First-principles data

We ran MACE-MPA-0 (machine-learned potential) on BaAgO2 [#65] and found that its unit cell volume is 140.6 Å³, its number of atoms in the cell is 8 and its volume per atom is 17.58 Å³.
When Ag2InGaTe4 [#5] is calculated with PET-OMat-S (machine-learned potential), the unit-cell volume is 534.0 Å³ and the number of formula units Z is 2.
When GdNi2GeSi [#107] is calculated with r2SCAN, the cell volume V (10 atoms) is 155.4 Å³.
We ran optB86b-vdW on LaCuGa2Al4 [P4/mmm] and found that its unit cell volume (8 atoms) is 148.4 Å³.
When spinel ZnIn2O4 [#227] is calculated with r2SCAN, the unit cell volume is 711.0 Å³, the number of atoms in the cell is 56 and the volume per atom is 12.70 Å³.
When rock-salt ZrN [Fm-3m] is calculated with r2SCAN, the volume of the conventional unit cell (Z = 4) is 96.16 Å³.
We ran r2SCAN+D4 on Bi6MoO9Cl6 [#7] and found that its cell volume V (Z = 2) is 789.4 Å³.
When Pd3AuSb8 [#148] is calculated with PBEsol, the volume of the conventional unit cell (hexagonal axes, Z = 3) is 828.5 Å³.